Computed values

Compound, Symmetry, Functional, Remark, Result
K6Yb3P5S20, C2/c, revPBE, -, unit-cell volume 8622 Å³; number of formula units Z 8
Ca2TeH2, I4/mmm, GGA-PBEsol, -, unit cell volume 181.7 Å³; number of atoms in the cell 10; volume per atom 18.17 Å³
BiPbGeTaO6, F-43m, GGA-PBE, -, conventional cell volume 624.0 Å³; number of formula units Z 4
Y2W2O9, P-1, MACE-MPA-0+D3(BJ) (machine-learned potential), -, conventional cell volume 329.8 Å³; number of atoms in the cell 26
YInTe3, Cmc21, r2SCAN+rVV10, -, cell volume V (Z = 4) 719.8 Å³
In6Se5S, Cm, r2SCAN+rVV10, -, conventional cell volume (Z = 2) 694.7 Å³
Hf5Te4, I4/m, PET-OMAD-S (machine-learned potential), -, unit-cell volume 421.6 Å³; number of formula units Z 2
NdNbO4, I41/a, GGA-PBEsol, -, conventional cell volume (24 atoms) 311.0 Å³
BaNd2CoO5, Immm, r2SCAN meta-GGA, -, volume of the unit cell (18 atoms) 264.9 Å³
HfSn2O6, P-31m, DFT-LDA, -, volume of the conventional unit cell 106.5 Å³; number of formula units Z 1
KAsSeO6, P312, SevenNet-0 (machine-learned potential), -, cell volume V (Z = 1) 127.3 Å³
In3Al2PN3As, Pm, PET-OMAD-S (machine-learned potential), "doubtful: the cells may differ in a second way, such as a distortion that only some of them made, so their differences needn't come from the stated change", unit cell volume 359.3 Å³; number of atoms in the cell 20